{"formula": "La2NiFeO6", "sg": "P2_1/c, no. 14", "xc": "r²SCAN+U fit to orders", "spin-wave bandwidth (total-energy mapping method) [meV]": 370, "Weiss temperature θ from a fit to spin-configuration energies [K]": 446, "mean-field Curie temperature from energy mapping [K]": 614, "spin-wave stiffness D from energy mapping [meV Å²]": 98}